First-principles data

Formula & Space group & Case & Theory & Result & expt. \\
\hline
B2 YRh & - & - & PBEsol & isotropically averaged linear thermal expansion coefficient (TEC) at 300 K 9.517 ×10⁻⁶ K⁻¹; heat-capacity-weighted average of the mode Grüneisen parameters at 300 K 1.652; Cp(300 K) 49.52 J/(mol K); absolute entropy at 298.15 K 77.98 J/(mol K) & - \\
antifluorite magnesium stannide (Mg2Sn) & - & - & PBEsol & lowest zone-center optical phonon frequency (negative if imaginary) 190.8 cm^-1; isotropically averaged linear thermal expansion coefficient (TEC) at 300 K 16.05 ×10⁻⁶ K⁻¹; heat-capacity-weighted average of the mode Grüneisen parameters at 300 K 1.378; Cp(300 K) 72.33 J/(mol K); absolute entropy at 298.15 K 103.02 J/(mol K) & linear thermal expansion coefficient = 15 10⁻⁶/K (293 K), Grüneisen parameter = 1.27 (high-temperature value, thermal expansion), heat capacity = 72.5 J/(mol K) (300 K), standard entropy = 24.25 cal/(mol K) (298 K) \\
cubic Nb3W & No. 225 & - & PET-OMAD-S (machine-learned potential) & isotropically averaged linear thermal expansion coefficient (TEC) at 300 K 7.336 ×10⁻⁶ K⁻¹; heat-capacity-weighted average of the mode Grüneisen parameters at 300 K 1.667; Cp(300 K) 96.48 J/(mol K); absolute entropy at 298.15 K 143.36 J/(mol K) & - \\
stishovite (silica) (SiO2) & - & at 16 GPa & LDA & absolute entropy at 298.15 K 22.404 J/(mol K) & SiO2 (stishovite, P42/mnm) at ambient pressure: standard entropy = 6.13 cal/(mol K) (298 K) \\
antiperovskite Ca3PbO & - & temperature: 300 & self-consistent phonons (a learned potential corrected by r2SCAN, on DFT's structure as the potential relaxed it when warm) & SCPH lattice vibrational free energy at 300 K (r2SCAN-corrected machine-learned force field) -17.6 meV per atom; SCPH vibrational entropy S_vib at 300 K (r2SCAN-corrected potential) 162.5 J/(mol K); dynamical stabilization temperature (SCPH, r2SCAN-corrected potential) 0.0 K & - \\
chalcopyrite copper indium sulfide (CuInS2) & - & temperature: 300 & self-consistent phonons (a learned potential corrected by r2SCAN, on DFT's structure as the potential relaxed it when warm) & SCPH lattice vibrational free energy at 300 K (r2SCAN-corrected machine-learned force field) -18.7 meV per atom; SCPH vibrational entropy S_vib at 300 K (r2SCAN-corrected potential) 132.8 J/(mol K); dynamical stabilization temperature (SCPH, r2SCAN-corrected potential) 0.0 K & - \\
tetragonal SrRh2P2 & No. 139 & - & PBEsol & lowest zone-center optical phonon frequency (negative if imaginary) 98.96 cm^-1; isotropically averaged linear thermal expansion coefficient (TEC) at 300 K 11.69 ×10⁻⁶ K⁻¹; heat-capacity-weighted average of the mode Grüneisen parameters at 300 K 1.437; Cp(300 K) 117.70 J/(mol K); absolute entropy at 298.15 K 158.35 J/(mol K) & - \\
trigonal Li4Ti11B6O12 & No. 150 & - & r2SCAN, harmonic & r2SCAN ratio of the top to the bottom of the first phonon gap (1 if gapless) 1; DFT-r2SCAN zero point energy 81.2 meV per atom; r²SCAN-calculated S_vib at 298 K 432 J/(mol K) & - \\